First-principles data

formula & symmetry & system & functional & result \\
\hline
Cu2HgSiSeS3 & Cm & - & r2SCAN & mean Bader basin volume (Cu) 14.1 Å³; mean Bader basin volume (Hg) 23.8 Å³; mean Bader basin volume (Si) 6.9 Å³; mean Bader basin volume (Se) 27.6 Å³; mean Bader basin volume (S) 24.5 Å³ \\
ScSbSe₃ & Fdd2 & - & r2SCAN+rVV10 & density 4.90 g/cm³; energy above competing phases 20 meV/atom; cohesive energy 4.14 eV/atom \\
lanthanum fluoride selenide (LaSeF) & Pnma & T = 300 K & r2SCAN+rVV10 & lattice thermal conductivity within one 100 nm grain (a) 1.6 W/(m K); lattice thermal conductivity within one 100 nm grain (b) 4.0 W/(m K); lattice thermal conductivity within one 100 nm grain (c) 1.7 W/(m K) \\
Mg₄Pt₃H₄ & I4/mmm & - & r2SCAN & shear modulus 40 GPa; Young's modulus 107 GPa \\